hexagonal GeNb<sub>3</sub>S<sub>6</sub> (space group P6<sub>3</sub>/mcm) was studied in r²SCAN, where its unsigned quadrupole coupling constant (QCC) of S equals 6.13 MHz and its highest zero-field quadrupole resonance frequency of the S nuclei equals 3.25 MHz.
orthorhombic Cu<sub>4</sub>Ge<sub>4</sub>Sc<sub>2</sub>Zr (space group Immm) was studied in r²SCAN, where its unsigned quadrupole coupling constant (QCC) of Zr equals 11.5 MHz, its highest zero-field quadrupole resonance frequency of the Zr nuclei equals 3.39 MHz, its principal component of the electric field gradient at the copper site equals -1.70 ×10²¹ V/m², its asymmetry parameter of the electric field gradient at Cu equals 0.08, its unsigned quadrupole coupling constant (QCC) of Cu equals 9.03 MHz and its highest zero-field quadrupole resonance frequency of the Cu nuclei equals 4.52 MHz.
trigonal Cr<sub>2</sub>NiO<sub>8</sub>Rb (space group P-3) was studied in r²SCAN+U, where its unsigned quadrupole coupling constant (QCC) of Ni equals 18.9 MHz, its highest zero-field quadrupole resonance frequency of the Ni nuclei equals 9.45 MHz, its principal component of the electric field gradient at the chromium site equals 0.88 ×10²¹ V/m², its asymmetry parameter of the electric field gradient at Cr equals 0.91, its unsigned quadrupole coupling constant (QCC) of Cr equals 3.18 MHz and its highest zero-field quadrupole resonance frequency of the Cr nuclei equals 1.79 MHz.
Na3Mn2TaSe6 (space group C2/m) was studied in r²SCAN, where its unsigned quadrupole coupling constant (QCC) of Ta equals 102 MHz and its highest zero-field quadrupole resonance frequency of the Ta nuclei equals 21.6 MHz.
monoclinic C<sub>7</sub>H<sub>7</sub>CuNO<sub>6</sub> (space group C2/c) was studied in r²SCAN+rVV10, where its unsigned quadrupole coupling constant (QCC) of Cu equals 95.0 MHz and its highest zero-field quadrupole resonance frequency of the Cu nuclei equals 52.0 MHz.
Within r²SCAN, orthorhombic CoMnNi<sub>14</sub> (space group Amm2) is found to have an unsigned quadrupole coupling constant (QCC) of Co of 48.2 MHz and a highest zero-field quadrupole resonance frequency of the Co nuclei of 10.2 MHz.
Within r²SCAN+rVV10, monoclinic Au<sub>2</sub>BaGeS<sub>2</sub>Se<sub>2</sub> (space group C2) is found to have an unsigned quadrupole coupling constant (QCC) of S of 20.9 MHz and a highest zero-field quadrupole resonance frequency of the S nuclei of 11.8 MHz.
HfZr3Ge2 (space group Fmm2) was studied in r²SCAN, where its unsigned quadrupole coupling constant (QCC) of Ge equals 63.3 MHz and its highest zero-field quadrupole resonance frequency of the Ge nuclei equals 10.6 MHz.
Within r²SCAN, tetragonal Ru<sub>2</sub>ScTi (space group P4/mmm) is found to have an unsigned quadrupole coupling constant (QCC) of Ti of 4.01 MHz, a highest zero-field quadrupole resonance frequency of the Ti nuclei of 0.860 MHz, a principal component of the electric field gradient at the ruthenium site of -1.26 ×10²¹ V/m², an asymmetry parameter of the electric field gradient at Ru of 0.40, an unsigned quadrupole coupling constant (QCC) of Ru of 14.1 MHz and a highest zero-field quadrupole resonance frequency of the Ru nuclei of 4.09 MHz.
Within r²SCAN, monoclinic Cs<sub>2</sub>F<sub>6</sub>KTl (space group C2/m) is found to have an unsigned quadrupole coupling constant (QCC) of K of 0.296 MHz, a highest zero-field quadrupole resonance frequency of the K nuclei of 0.162 MHz, a principal component of the electric field gradient at the thallium site of 0.35 ×10²¹ V/m² and an asymmetry parameter of the electric field gradient at Tl of 0.53.
Within r²SCAN, tetragonal Au<sub>2</sub>InZr<sub>2</sub> (space group P4/mbm) is found to have an unsigned quadrupole coupling constant (QCC) of In of 98.8 MHz and a highest zero-field quadrupole resonance frequency of the In nuclei of 16.5 MHz.
monoclinic C<sub>6</sub>H<sub>10</sub>N<sub>2</sub>S<sub>2</sub> (space group C2/c) was studied in r²SCAN+rVV10, where its unsigned quadrupole coupling constant (QCC) of S equals 34.8 MHz and its highest zero-field quadrupole resonance frequency of the S nuclei equals 19.4 MHz.
rhombohedral CsO<sub>8</sub>RuS<sub>2</sub> (space group R-3) was studied in r²SCAN, where its unsigned quadrupole coupling constant (QCC) of Ru equals 196 MHz, its highest zero-field quadrupole resonance frequency of the Ru nuclei equals 58.9 MHz, its principal component of the electric field gradient at the sulfur site equals -2.81 ×10²¹ V/m², its asymmetry parameter of the electric field gradient at S equals 0.00, its unsigned quadrupole coupling constant (QCC) of S equals 4.72 MHz and its highest zero-field quadrupole resonance frequency of the S nuclei equals 2.36 MHz.
MnPaTiO6 (space group C2/c) was studied in r²SCAN+U, where its unsigned quadrupole coupling constant (QCC) of Ti equals 33.0 MHz and its highest zero-field quadrupole resonance frequency of the Ti nuclei equals 6.97 MHz.
La5Ru3Ge2 (space group I213) was studied in r²SCAN, where its unsigned quadrupole coupling constant (QCC) of Ge equals 6.48 MHz and its highest zero-field quadrupole resonance frequency of the Ge nuclei equals 1.08 MHz.
tetragonal Ga<sub>11</sub>Hf<sub>3</sub>ZnZr (space group P4mm) was studied in r²SCAN, where its unsigned quadrupole coupling constant (QCC) of Zn equals 15.2 MHz and its highest zero-field quadrupole resonance frequency of the Zn nuclei equals 4.55 MHz.
Rb$_{2}$KAu$_{3}$As$_{2}$ (space group R-3m, No. 166) was studied in r²SCAN+rVV10, where its unsigned quadrupole coupling constant (QCC) of K equals 1.78 MHz, its highest zero-field quadrupole resonance frequency of the K nuclei equals 0.890 MHz and its asymmetry parameter of the electric field gradient at As equals 0.00.
MnTiWO6 (space group P-31c) was studied in r²SCAN+U, where its unsigned quadrupole coupling constant (QCC) of O equals 1.53 MHz and its highest zero-field quadrupole resonance frequency of the O nuclei equals 0.418 MHz.
monoclinic CuVZn<sub>3</sub> (space group C2/m) was studied in r²SCAN, where its unsigned quadrupole coupling constant (QCC) of Cu equals 5.53 MHz and its highest zero-field quadrupole resonance frequency of the Cu nuclei equals 2.96 MHz.
tetragonal samarium oxyiodide (SmOI) (space group P4/nmm) was studied in r²SCAN+rVV10, where its unsigned quadrupole coupling constant (QCC) of I equals 91.1 MHz and its highest zero-field quadrupole resonance frequency of the I nuclei equals 27.3 MHz.
Within r²SCAN, tetragonal As<sub>4</sub>Ca<sub>2</sub>MnPd<sub>3</sub> (space group P-4m2) is found to have an unsigned quadrupole coupling constant (QCC) of Mn of 1.79 MHz and a highest zero-field quadrupole resonance frequency of the Mn nuclei of 0.523 MHz.
Hf2PdGa (space group Amm2) was studied in r²SCAN, where its unsigned quadrupole coupling constant (QCC) of Ga equals 32.4 MHz and its highest zero-field quadrupole resonance frequency of the Ga nuclei equals 16.2 MHz.
BiMn2OsO8 (space group Cmmm) was studied in r²SCAN+U, where its unsigned quadrupole coupling constant (QCC) of Mn equals 15.7 MHz and its highest zero-field quadrupole resonance frequency of the Mn nuclei equals 4.71 MHz.
Pd6InAl (space group P4/mmm) was studied in r²SCAN, where its unsigned quadrupole coupling constant (QCC) of Al equals 0.708 MHz and its highest zero-field quadrupole resonance frequency of the Al nuclei equals 0.212 MHz.
Within r²SCAN+rVV10, rhombohedral Br<sub>8</sub>CdNa<sub>3</sub>Rb<sub>3</sub> (space group R-3m) is found to have an unsigned quadrupole coupling constant (QCC) of Na of 0.646 MHz, a highest zero-field quadrupole resonance frequency of the Na nuclei of 0.325 MHz, a principal component of the electric field gradient at the cadmium site of 1.20 ×10²¹ V/m² and an asymmetry parameter of the electric field gradient at Cd of 0.00.
Within r²SCAN, orthorhombic NiPt<sub>3</sub>V<sub>2</sub> (space group Cmmm) is found to have an unsigned quadrupole coupling constant (QCC) of Ni of 7.40 MHz and a highest zero-field quadrupole resonance frequency of the Ni nuclei of 3.90 MHz.
orthorhombic Ga<sub>5</sub>MgZn<sub>2</sub> (space group Immm) was studied in r²SCAN, where its unsigned quadrupole coupling constant (QCC) of Zn equals 8.31 MHz and its highest zero-field quadrupole resonance frequency of the Zn nuclei equals 2.29 MHz.
tetragonal CoMoTi<sub>2</sub> (space group P4/mmm) was studied in r²SCAN, where its unsigned quadrupole coupling constant (QCC) of Mo equals 2.04 MHz, its highest zero-field quadrupole resonance frequency of the Mo nuclei equals 0.612 MHz, its principal component of the electric field gradient at the cobalt site equals -4.43 ×10²¹ V/m², its asymmetry parameter of the electric field gradient at Co equals 0.00, its unsigned quadrupole coupling constant (QCC) of Co equals 45.0 MHz and its highest zero-field quadrupole resonance frequency of the Co nuclei equals 9.64 MHz.
orthorhombic Ge<sub>4</sub>LiNaO<sub>9</sub> (space group Pca2<sub>1</sub>) was studied in r²SCAN, where its unsigned quadrupole coupling constant (QCC) of Li equals 0.219 MHz and its highest zero-field quadrupole resonance frequency of the Li nuclei equals 0.120 MHz.
Within r²SCAN, Ba3AlHO4 (space group Pnma) is found to have an unsigned quadrupole coupling constant (QCC) of H of 0.0026 MHz and a highest zero-field quadrupole resonance frequency of the H nuclei of 0.002 MHz.
Within r²SCAN, orthorhombic LaNi<sub>4</sub>Pd (space group Cmmm) is found to have an unsigned quadrupole coupling constant (QCC) of Pd of 208 MHz and a highest zero-field quadrupole resonance frequency of the Pd nuclei of 58.1 MHz.
Within r²SCAN+rVV10, monoclinic Br<sub>4</sub>KSb (space group C2/c) is found to have an unsigned quadrupole coupling constant (QCC) of Sb of 24.2 MHz and a highest zero-field quadrupole resonance frequency of the Sb nuclei of 6.41 MHz.